Simulation summary

Cs3Tl2Br7 (space group I4/mmm) | r2SCAN+rVV10 | 6s-projected local density of states at the Fermi level per eV per thallium atom: 0.41 | 6p-projected local density of states at the Fermi level per eV per thallium atom: 0.056 | 4p-projected local density of states at the Fermi level per eV per bromine atom: 0.17
Mg3Pd6Ag2Au (space group C2/m) | DFT-r2SCAN | D(E) averaged from about 0.4 eV below to about 0.4 eV above E_F: 0.324 states/eV per atom | ω_max(Γ) of the simulation cell: 241.3 cm-1 | excess enthalpy over a mechanical mixture of P4/mmm MgPd2Ag and P4/mmm MgPd2Au: -0.967 meV/atom
Sr2Nb2O7 (space group Cmc21) | r2SCANh (remark: of the electrons alone, at long wavelengths) | index of refraction (n): 2.04 | birefringence: 0.111 [lab value: refractive index 2.17 (at 589 nm, greatest principal value)]
Al2MoO4(SeO3)2 (space group Pnma) | DFT-r2SCAN | electric field gradient V_zz at Al: 1.01 ×10²¹ V/m² | (V_xx − V_yy)/V_zz at the Al site: 0.60 | magnitude of the Al quadrupole coupling constant: 3.59 MHz | highest ν_NQR(Al): 1.01 MHz | electric field gradient V_zz at Mo: -9.79 ×10²¹ V/m² | (V_xx − V_yy)/V_zz at the Mo site: 0.70
amorphous Fe52Ni24B12Co12 | DFT-r2SCAN (remark: a learned potential made the glass; some cells are partly ordered) | harmonic c_V at 500 K: 0.462 J/g·K | harmonic c_V at 600 K: 0.469 J/g·K
α-ThSi2-type AmSi2 | DFT-r2SCAN | electric field gradient V_zz at Si: -2.55 ×10²¹ V/m² | (V_xx − V_yy)/V_zz at the Si site: 0.51
C6H8O4Zn (space group P-1), negative charge carriers (e⁻) | r2SCAN + SOC (remark: The electrons are so heavy that they may hop rather than move in bands, which the calculation assumes) | peak thermoelectric power factor per relaxation time at 300 K: 8.5 ×10¹⁰ W/(m K² s)
P42/mnm RuO2(100) on Pm-3m CsPbCl3(110) | r2SCAN+rVV10 | smallest cross-interface atomic separation: 2.25 angstrom | potential step due to the interface dipole: 0.52 eV
Zr2CoIr3In2 (space group C222) | DFT-HSE06 | theoretical bandgap: 0.00 eV
NbPd6Ag (space group P4/mmm) | DFT-r2SCAN | B_0: 179 GPa
film of cubic CoSi2 (111) on cubic MgSe (100) | r2SCAN+rVV10 with HSE06 band edges (remark: this method failed a lab check: a barrier's change between two metals on one substrate) | Schottky barrier to the conduction band: 0.97 eV | Schottky barrier to the valence band: 1.57 eV
Ru2ZnGe (space group Fm-3m) | DFT-r2SCAN | Bader partial charge averaged over Ru sites: -0.39 e | Bader partial charge averaged over Zn sites: 0.47 e | Bader partial charge averaged over Ge sites: 0.32 e